## ScPd₅Sb (scandium palladium antimonide) (P4/mmm, no. 123)
HSE06 results
unit cell volume: 119.6 Å³
number of atoms in the cell: 7